triclinic C₄H₄TlI₃N₂ [P-1, #2] / PET-OMat-S+D3(BJ) (machine-learned potential) / unit cell volume: 575.7 Å³ / number of formula units Z: 2